Calculated properties

* MnNiCuO4 (P4122): harmonic phonons (r2SCAN+U, with PBEsol+U's Born charges) ratio of upper to lower edge of the lowest phonon band gap (r2SCAN+U, 1 if no gap) 1, r2SCAN+U ZPE 69.2 meV per atom, vibrational contribution to the entropy at T = 298 K from r2SCAN with a Hubbard U correction 121.8 J/(mol K), r2SCAN+U harmonic constant-volume heat capacity at 298 K 131.6 J/(mol K)
* rhombohedral FeF3 (R-3c): harmonic phonons (r2SCAN+U, with PBEsol+U's Born charges) ratio of upper to lower edge of the lowest phonon band gap (r2SCAN+U, 1 if no gap) 1.13, r2SCAN+U ZPE 54.7 meV per atom, vibrational contribution to the entropy at T = 298 K from r2SCAN with a Hubbard U correction 90.4 J/(mol K), r2SCAN+U harmonic constant-volume heat capacity at 298 K 82.4 J/(mol K); vs measured: standard entropy 98 J/(mol K) (298 K), heat capacity 91.002 J/(mol K) (298.15 K)